Computed values

Calculations on monoclinic F₆SrTe (P2₁/c, monoclinic) with r²SCAN yield an average volume per atom of 14.6 Å^3/atom.